Calculated properties

A neutral Zn vacancy in orthorhombic Cd₃ZnSTe₃ (Amm2, orthorhombic) (32-atom cell, chemical potentials of the pure elements) was studied in SOGGA (remark: doubtful: it includes the strain energy of another functional's geometry), where its formation energy equals 1.60 eV.
Within r²SCAN+rVV10 with HSE06 band edges, Tl (0001) in contact with Li₂O (111) is found to have an n-SBH of 4.83 eV.
Within PET-OMAD-S (machine-learned potential), tetragonal YRh₂Sn (I4/mmm, tetragonal) (under +1.5% shear between [110] and [001]) is found to have a strain-induced change in total energy of 0.871 meV per atom and a shearing stress of 1.038 GPa.
orthorhombic Sr₃Au₁₁ (Immm, orthorhombic) was studied in r²SCAN, where its Re εr at 633 nm wavelength equals -10 and its imaginary part of the dielectric constant at a wavelength of 633 nm equals 9.6.
cubic CuNiSb (F-43m, cubic) was studied in GGA-PBEsol, where its intrinsic resistivity at 300 K equals 7.2 μΩ-cm.
monoclinic La₇YO₁₂ (Pm, monoclinic) ((001) in-plane biaxial strain of -0.8%) was studied in GGA-PBEsol, where its cell volume per atom equals 15.0 A^3/atom.
hexagonal thallium(I) orthoborate (P6₃/m, hexagonal) was studied in GGA-PBEsol, where its lowest q = 0 optical phonon frequency ν_opt (minus sign if imaginary) equals 19.51 cm⁻¹, its average high-frequency dielectric constant equals 6.506 and its polarization-averaged long-wavelength refractive index equals 2.551.
Within r²SCAN, tetragonal tin(IV) fluoride (I4₁/a, tetragonal) (temperature: 600 K) is found to have an upper cut-off frequency enclosing 50% of the integrated spectral thermal conductivity κ(ω) of 50 cm⁻¹ and an upper cut-off frequency enclosing 90% of the integrated spectral thermal conductivity κ(ω) of 194 cm⁻¹.
hexagonal PtCuZn₃Sn₂ (P6₃/mmc, hexagonal) was studied in r²SCAN, where its electron occupation of the 5s subshell per tin atom equals 1.6, its barycentre of the filled part of the Sn 5s band referenced to the Fermi energy equals -7.85 eV, its electron occupation of the 5p subshell per tin atom equals 3.0 and its barycentre of the filled part of the Sn 5p band referenced to the Fermi energy equals -3.81 eV.
Within r²SCAN, tetragonal CaAu₄Al₈Si (P4mm, tetragonal) is found to have a maximum ρλ over the transport axes of 36.2 ×10⁻¹⁶ Ω m².
tetragonal Rb₃Mn₂Cl₇ (I4/mmm, tetragonal) was studied in r²SCAN+U+rVV10 and HSE06, where its highest polar LO phonon frequency equals 294 cm⁻¹.
monoclinic K₂Tl₃InBr₆ (C2, monoclinic) was studied in r²SCAN, where its formation enthalpy equals -1.36 eV per atom.
Within r²SCAN, orthorhombic Hf₄Zr₃In (Immm, orthorhombic) is found to have an imaginary part of the interband dielectric function at 0.5 eV of 84, an imaginary part of the interband dielectric function at 0.75 eV of 49, an imaginary part of the interband dielectric function at 1 eV of 43, an imaginary part of the interband dielectric function at 1.25 eV of 39, an imaginary part of the interband dielectric function at 1.5 eV of 30 and an imaginary part of the interband dielectric function at 2 eV of 23.
Within r²SCAN, rhombohedral Mg₂Au₄ZnSn (R-3m, rhombohedral) is found to have an Au 5d PDOS at EF (states/eV/Au atom) of 0.052, a Zn 3d PDOS at EF (states/eV/Zn atom) of 0.006, a Sn 5s PDOS at EF (states/eV/Sn atom) of 0.065 and a Sn 5p PDOS at EF (states/eV/Sn atom) of 0.42.
Within r²SCAN, tetragonal CaPdAl₆ (P4/mmm, tetragonal) ((001) in-plane biaxial strain of -0.8%) is found to have a lowest q = 0 optical phonon frequency ν_opt (minus sign if imaginary) of 106.7 cm⁻¹.
orthorhombic Zr₃N(100) surface (Pnma, orthorhombic) was studied in r²SCAN, where its surface energy equals 2.16 J/m².